Computed values

Task: estimate the DFT-r2SCAN result for ScMgHfAg (space group P4mm).
Answer: energy above hull (E_hull) 57 meV/atom, cohesive energy (E_coh) 3.83 eV/atom, density of states at the Fermi energy 0.74 per eV per atom, Sommerfeld constant without mass enhancement 6.92 mJ/(mol K²), mass density 7.08 g/cc and formation energy per atom including spin-orbit coupling -0.087 eV/atom

Task: estimate the DFT-r2SCAN result for Ba3AuSi2 (space group P21/c).
Answer: energy above hull (E_hull) 83 meV/atom, cohesive energy (E_coh) 3.68 eV/atom, density of states at the Fermi energy 0.49 per eV per atom, Sommerfeld constant without mass enhancement 6.96 mJ/(mol K²), mass density 5.56 g/cc and formation energy per atom including spin-orbit coupling -0.541 eV/atom

Q: What does DFT-r2SCAN give for La3PtGe3 (space group C2/m)?
A: The energy above hull (E_hull) is 14 meV/atom, the cohesive energy (E_coh) is 5.21 eV/atom, the density of states at the Fermi energy is 0.32 per eV per atom, the Sommerfeld constant without mass enhancement is 5.32 mJ/(mol K²), the mass density is 7.78 g/cc and the formation energy per atom including spin-orbit coupling is -1.046 eV/atom.

Q: What does DFT-r2SCAN give for La5IrGe2 (space group Pbam)?
A: The energy above hull (E_hull) is 15 meV/atom, the cohesive energy (E_coh) is 5.16 eV/atom, the density of states at the Fermi energy is 0.74 per eV per atom, the Sommerfeld constant without mass enhancement is 13.92 mJ/(mol K²), the mass density is 7.30 g/cc and the formation energy per atom including spin-orbit coupling is -0.842 eV/atom.

Task: estimate the DFT-r2SCAN result for Zr2CoRu (space group Fm-3m).
Answer: energy above hull (E_hull) 25 meV/atom, cohesive energy (E_coh) 6.09 eV/atom, density of states at the Fermi energy 0.41 per eV per atom, Sommerfeld constant without mass enhancement 3.88 mJ/(mol K²) and mass density 8.35 g/cc

Q: What does DFT-r2SCAN give for LiCe2In3 (space group P63/mmc)?
A: The energy above hull (E_hull) is 0.0 meV/atom, the cohesive energy (E_coh) is 3.31 eV/atom, the density of states at the Fermi energy is 0.62 per eV per atom, the Sommerfeld constant without mass enhancement is 8.82 mJ/(mol K²) and the mass density is 6.90 g/cc.

Task: estimate the DFT-r2SCAN result for Nb2Cu (space group P4/nmm).
Answer: energy above hull (E_hull) 57 meV/atom, cohesive energy (E_coh) 5.54 eV/atom, density of states at the Fermi energy 0.70 per eV per atom, Sommerfeld constant without mass enhancement 4.95 mJ/(mol K²) and mass density 8.58 g/cc

Task: estimate the DFT-r2SCAN result for Ti6FeP2 (space group P-62m).
Answer: energy above hull (E_hull) 84 meV/atom, cohesive energy (E_coh) 5.16 eV/atom, density of states at the Fermi energy 0.66 per eV per atom, Sommerfeld constant without mass enhancement 13.95 mJ/(mol K²) and mass density 5.09 g/cc

Q: What does r²SCAN+U+rVV10 give for NaAg2MnBr6 (space group R3)?
A: The energy above hull (E_hull) is 31 meV/atom, the density of states at the Fermi energy is 0.52 per eV per atom, the Sommerfeld constant without mass enhancement is 12.2 mJ/(mol K²) and the mass density is 4.85 g/cc.

Task: estimate the DFT-r2SCAN result for MgZr2In5 (space group Pbam).
Answer: energy above hull (E_hull) 10 meV/atom, cohesive energy (E_coh) 3.48 eV/atom, density of states at the Fermi energy 0.34 per eV per atom, Sommerfeld constant without mass enhancement 6.40 mJ/(mol K²) and mass density 7.42 g/cc

Task: estimate the DFT-r2SCAN result for Co5Si (space group Pmmn).
Answer: energy above hull (E_hull) 72 meV/atom, cohesive energy (E_coh) 4.80 eV/atom, density of states at the Fermi energy 0.67 per eV per atom, Sommerfeld constant without mass enhancement 9.48 mJ/(mol K²) and mass density 8.25 g/cc

Q: What does DFT-r2SCAN give for LiCa2Pt4Ge3 (space group P-4m2)?
A: The energy above hull (E_hull) is 0.0 meV/atom, the cohesive energy (E_coh) is 4.88 eV/atom, the density of states at the Fermi energy is 0.51 per eV per atom, the Sommerfeld constant without mass enhancement is 12.1 mJ/(mol K²), the mass density is 9.86 g/cc and the formation energy per atom including spin-orbit coupling is -0.850 eV/atom.

Task: estimate the DFT-r2SCAN result for Sr2LaRh4Sb3 (space group P-4m2).
Answer: energy above hull (E_hull) 36 meV/atom, cohesive energy (E_coh) 4.53 eV/atom, density of states at the Fermi energy 0.48 per eV per atom, Sommerfeld constant without mass enhancement 11.2 mJ/(mol K²), mass density 7.79 g/cc and formation energy per atom including spin-orbit coupling -0.836 eV/atom

Task: estimate the DFT-r2SCAN result for Sc3Ni2Al (space group P4/mmm).
Answer: energy above hull (E_hull) 36 meV/atom, cohesive energy (E_coh) 4.63 eV/atom, density of states at the Fermi energy 0.61 per eV per atom, Sommerfeld constant without mass enhancement 8.64 mJ/(mol K²) and mass density 4.57 g/cc

Task: estimate the DFT-r2SCAN result for In2Ga3 (space group R-3m).
Answer: energy above hull (E_hull) 87 meV/atom, cohesive energy (E_coh) 2.58 eV/atom, density of states at the Fermi energy 0.40 per eV per atom, Sommerfeld constant without mass enhancement 4.65 mJ/(mol K²) and mass density 6.77 g/cc

Task: estimate the r²SCAN+rVV10 result for SrBr3 (space group Pmmn).
Answer: energy above hull (E_hull) 33 meV/atom, cohesive energy (E_coh) 3.38 eV/atom, density of states at the Fermi energy 0.11 per eV per atom, Sommerfeld constant without mass enhancement 1.04 mJ/(mol K²) and mass density 4.24 g/cc